Simulation summary

## Co₅Ni₃Pt₂ (P3m1)
WC results
remark: another spin order may be lower
magnetic moment per formula unit: 11.46 μB

## Na2Cu2NpS4 (C2/m)
r2SCAN meta-GGA results
total magnetic moment: 3.00 μB per formula unit

## CoMnO₆Y₂ (P-6m2)
r2SCAN meta-GGA results
remark: not the ground state
total magnetic moment per formula unit: 7.82 μ_B

## PtAlNbO6 (P-1)
r2SCAN meta-GGA results
total spin moment per formula unit: 0.00 μB

## YIn2S4 (Imma)
r2SCAN+rVV10 results
net magnetic moment: 0.00 μB per formula unit

## BiI₄La₃O₄ (P4mm)
r2SCAN meta-GGA results
net magnetic moment: 0.00 μB per formula unit

## ternary skutterudite Co₂Se₃Sn₃
r2SCAN meta-GGA results
total magnetic moment per formula unit: 0.00 μ_B

## Au₆Ca₂Ge₃ (P-62m)
r2SCAN meta-GGA results
net moment: 0.00 μB/formula unit

## TiIr2 (C2/m)
r2SCAN meta-GGA results
magnetic moment: 0.00 μB/formula unit

## In₃Se₂ (R-3m)
r2SCAN+rVV10 results
magnetic moment: 0.00 μB per formula unit

## AgCu₃O₁₂V₄ (R3)
r2SCAN+U results
total magnetic moment: 0.00 μB per formula unit

## CeN₃Y₂ (P-3m1)
r2SCAN meta-GGA results
total magnetic moment: 0.64 μB/formula unit

## H₂S₃Si₂ (P-42₁c)
r2SCAN+D4 results
magnetic moment: 0.00 μB per formula unit

## SiTe₃Y (R-3)
r2SCAN+rVV10 results
magnetic moment: 0.00 μB per formula unit

## In₂Ni₇O₂₆Si₈ (P1)
HSE06 hybrid DFT results
magnetic moment: 6.00 μB/formula unit

## Au₂NiPd₄Pt (I4/mmm)
HSE06 hybrid DFT results
remark: another spin order may be lower
magnetic moment per formula unit: 2.94 μB

## Co₃O₅Zr (P2₁/c)
r2SCAN+U results
net magnetic moment: 0.00 μB/formula unit

## ThHfN2 (R-3m)
r2SCAN meta-GGA results
total spin moment: 0.00 μB/formula unit

## Ca₃O₈V₂ (R-3m)
r2SCAN+rVV10 results
total spin moment per formula unit: 0.00 μB

## PbTaS2 (P-6m2)
DFT (PBE) results
net moment: 0.00 μB/formula unit

## CuLi₂Se₄Ta (Pma2)
HSE06 hybrid DFT results
net magnetic moment: 0.00 μB/formula unit

## FeRh₂Te₄ (P-1)
r2SCAN meta-GGA results
total magnetic moment per formula unit: 0.00 μB

## Co₃OsPr₂Si₄ (P-4m2)
r2SCAN meta-GGA results
remark: 4f moments left out; the magnetic order is undecided
total magnetic moment: 0.00 μB per formula unit

## AuCa₂Zn₃ (Cm)
r2SCAN meta-GGA results
total spin moment: 0.00 μB/formula unit

## In₂Mg₅ (Ibam)
r2SCAN meta-GGA results
magnetic moment: 0.00 μB/formula unit

## Sr8GaRh3O16 (I-42m)
r2SCAN meta-GGA results
total spin moment per formula unit: 0.00 μB

## Ag₅S₃ (P-43m)
r2SCAN+rVV10 results
magnetic moment: 0.00 μB/formula unit

## Bi₃O₁₄Ru₄Y (R-3m)
r2SCAN meta-GGA results
total magnetic moment per formula unit: 0.30 μ_B

## AsB₂CoFe₄ (I4/mcm)
DFT (PBE) results
remark: another spin order may be lower
net magnetic moment: 7.09 μB/formula unit

## CaVF5 (C2/c)
r2SCAN+U results
magnetic moment per formula unit: 0.00 μB

## ClGaMnSe₂ (P2/m)
DFT (PBEsol) results
remark: not the ground state
magnetic moment: 4.81 μB/formula unit

## Fe4Se3Te (Pmm2)
SCAN results
remark: another spin order may be lower
total magnetic moment: 9.28 μB/formula unit